Calculated properties

rhombohedral In₂S₂Se in #166, chlorine replacing sulfur by a hydrogen-like model (on r2SCAN+rVV10's band mass) (remark: a hydrogen-like estimate) → depth of the impurity donor level below the bottom of the conduction band 0.00 eV, deepest defect transition level, from the nearer of the VBM and CBM 0.00 eV